Simulation summary

FePdIrO6 (P-31c) was studied in r²SCAN+U, where its density of states at the Fermi level with spin-orbit coupling equals 0.30 per eV per atom.
Within r²SCAN shifted to the HSE06 gap, Cu2MnGeTe2S2 (C2) is found to have a refractive index at 589 nm in a direction 40° from the b axis of 3.31, an index of refraction at 589 nm for light polarized 38° from the c-axis of 3.35 and a refractive index for 589 nm light polarised at an angle of 37° to the a-axis of 3.72.
Within r²SCAN+rVV10, amorphous S58As37Ag5 (remark: a learned potential made the glass; its conductivities tend to be high) is found to have a Cahill–Pohl κ_min at 300 K of 0.36 W/(m K), a Cahill minimum lattice thermal conductivity κ_min at high temperature of 0.37 W/(m K), a longitudinal acoustic velocity of 2.74 km/s and a shear wave velocity of 1.47 km/s.
Ga2 Se3 Te1 Zn1 (No. 1) was studied in r²SCAN+rVV10 shifted to the HSE06 gap, where its refractive index for 589 nm light polarised at an angle of 38° to the a-axis equals 2.95, its refractive index at 589 nm in a direction 30° from the b axis equals 2.96 and its index of refraction at 589 nm for light polarized 15° from the c-axis equals 3.05.
Within r²SCAN+rVV10 with HSE06 band edges, ML MoSSe (Se side down) supported on ZrC(100) (remark: this method failed a lab check: a barrier's change between two contacts, against spectra) is found to have an n-type Schottky barrier height of 0.47 eV and a p-type Schottky barrier height of 1.477 eV.
Within DFT (r2SCAN), N4 Zr5 (No. 87) (spin-orbit: if heavy) is found to have an Allen-Dynes logarithmic average frequency ωln (r2SCAN, any SOC correction included) of 27.1 meV, a London magnetic penetration depth of the defect-free crystal (r2SCAN plus any SOC correction) of 64 nm, a coherence length ξ of the defect-free superconductor from r2SCAN, with any correction for spin-orbit interaction of 27 nm, a r2SCAN Fermi-surface spread of the superconducting gap Δk, including any spin-orbit correction of 61 % and a λ × mean-squared phonon energy from r2SCAN (SOC correction included, if any) of 1096 meV².
Within DFT (r2SCAN), Hf substituting for Nb in LiNbO3 (Pm) (1 in 6) is found to have a net spin magnetic moment per cell of 1 Bohr magnetons and a maximum site-projected spin moment of 0.661 Bohr magnetons.
Mn1 Pd1 Sb2 Ti2 (No. 160) was studied in DFT (r2SCAN), where its ΔEf equals -0.53 eV atom⁻¹.